Calculated properties

Mn-Ir-In compound MnIr$_{6}$In$_{5}$ (Cmmm)
functional: DFT-r2SCAN
net magnetic moment μ: 0.40 μ_B/atom